With r²SCAN, we obtain for tetragonal Cu₂In₉N₈ in I4̄m2, No. 119 a cell volume V of 601.9 Å³ and a number of atoms in the cell of 38.
With PET-OMat-S (machine-learned potential), we obtain for tetragonal ZrWN₂ in P4/mmm, No. 123 a volume of the conventional unit cell of 44.61 Å³ and a number of formula units Z of 1.